VAgS2 (P-6m2, #187) by DFT-r2SCAN -> E above hull 6 meV per atom, crystal binding energy relative to isolated atoms 4.18 eV per atom, density ρ 5.30 g cm⁻³
PbTlBr2Cl (Cmcm, #63) by r2SCAN+rVV10 -> E above hull 19 meV per atom, crystal binding energy relative to isolated atoms 3.08 eV per atom, density ρ 6.18 g cm⁻³, formation energy with SOC -1.037 eV per atom